DFT results

Q: What does r2SCAN+rVV10 give for CuCs3TeS9 (Cmce)?
A: The formation energy from the elements is -0.64 eV per atom.